| compound | space group | method | result |
|---|---|---|---|
| Sc$_{3}$Mg | P6$_{3}$/mmc | r²SCAN | unit cell volume (Z = 2) 194.2 Å³ |
| Zn$_{5}$S$_{4}$Te | R3m | vdW-DF2 | unit cell volume (hexagonal axes) 709.0 Å³; number of formula units Z 3 |
| stannite-type copper cadmium tin selenide | - | PET-OMAD-S (machine-learned potential) | unit cell volume (16 atoms) 383.8 Å³ |
| Ga$_{5}$N$_{2}$P$_{2}$As | Imm2 | GGA-PBEsol | unit cell volume 330.9 Å³; number of formula units Z 2 |